* P-1 HfZrO4(101) on Fm-3m Ag(110): r²SCAN+rVV10 (remark: this method missed its lab check) normal component of the film's electronic dielectric tensor 4.57
* Fm-3m SrF2(110) on Fm-3m Pd(110): r²SCAN+rVV10 (remark: this method missed its lab check) normal component of the film's electronic dielectric tensor 2.18